K3GdBr6 (space group C2) / r2SCAN+rVV10 (remark: without LO-TO splitting) / highest zone-center phonon frequency: 164 cm⁻¹
amorphous Ge0.25Sb0.18S0.57 / r2SCAN+rVV10 (remark: a learned potential made the glass; this method failed its lab check; its conductivities tend to be low) / Allen-Feldman thermal conductivity (100 K): 0.156 W/(m K) / Allen-Feldman thermal conductivity (150 K): 0.172 W/(m K) / Allen-Feldman thermal conductivity (200 K): 0.180 W/(m K) / Allen-Feldman thermal conductivity (250 K): 0.185 W/(m K) / Allen-Feldman thermal conductivity (400 K): 0.190 W/(m K) / Allen-Feldman thermal conductivity (500 K): 0.192 W/(m K)
La3Pd2Zn2Si4 (space group Immm) / DFT-r2SCAN / electrons per atom (filled shells, La 5d): 2.4 / band centre from the Fermi level (filled shells, La 5d): -2.17 eV / electrons per atom (filled shells, La 4f): 0.1 / band centre from the Fermi level (filled shells, La 4f): -1.95 eV / electrons per atom (filled shells, Pd 4d): 9.2 / band centre from the Fermi level (filled shells, Pd 4d): -3.70 eV
FeZr6Se2 (space group Pnnm) / DFT-r2SCAN / net magnetic moment: 0.00 μB per atom
Rh3MgB2 (space group P6/mmm) / DFT-r2SCAN / resistivity times mean free path along worst axis: 21.2 ×10⁻¹⁶ Ω m²
(102) Zn2Au4Sc3 surface (space group Amm2) / DFT-r2SCAN / surface energy: 1.24 J/m²
UTl2O2S2 (space group C2/m) / r2SCAN shifted to the HSE06 gap with spin–orbit coupling / refractive index at long wavelengths: 2.51 / electronic permittivity: 6.30 / refractive index at 589 nm: 2.89 / birefringence at long wavelengths: 0.155 / birefringence at 589 nm: 0.373 / onset of direct absorption at 1 per μm: 2.05 eV
Zn2MgCl6 (space group C2/m), -0.75% biaxial strain in the (001) plane / DFT-HSE06 / calculated smallest direct gap: 6.086 eV